DFT results

Formula  Space group  Theory  Electronic DOS at the Fermi energy [per eV per atom]
ScTiSn  P4/nmm  r²SCAN  0.63